Computed values

According to DFT (r2SCAN), Ca6GeO8 (Fm-3m) has a magnetic moment of 0.00 μB/formula unit. According to r2SCAN+rVV10, Ir2SiO7 (P1) (remark: the magnetic order is undecided) has a magnetic moment of 0.03 μB/formula unit.